Calculated properties

Ca(NH<sub>2</sub>SO<sub>3</sub>)<sub>2</sub>·4H<sub>2</sub>O (#15); r2SCAN+rVV10 shifted to the HSE06 gap; long-wavelength index of refraction 1.55; clamped-ion dielectric permittivity ε(∞) 2.41; RI at 589 nm 1.56; static electronic birefringence 0.029; optical anisotropy Δn (589 nm) 0.029; V-number 82
InAsSe (#62); r2SCAN's bands fitted to HSE06's (with spin-orbit coupling); E<sub>CBM</sub> − E<sub>VBM</sub> of the bands used (HSE06+SOC) 1.16 eV
Cs<sub>4</sub>HgGa<sub>12</sub>Sb<sub>6</sub>P<sub>4</sub> (#121); phonons at Γ and the response to a field (r2SCAN); static dielectric constant used in AMSET 18.8; polar phonon effective energy ħω_eff 19 meV
L10 platinum manganese (001) with a rhombohedral trinickel diselenide (01-12) overlayer; r2SCAN+rVV10; separation work 2.24 J m⁻²; closest atomic contact across the interface 2.42 Å; work function difference (Ni<sub>3</sub>Se<sub>2</sub> minus MnPt) 0.389 eV